Simulation summary

orthorhombic BeCd2SeTe2 in Imm2, #44; r²SCAN; unit-cell volume (Z = 2): 340.0 Å³
tetragonal Ag2CuIn in P4/mmm, #123; GGA-PBEsol; unit cell volume: 65.77 Å³; number of atoms in the cell: 4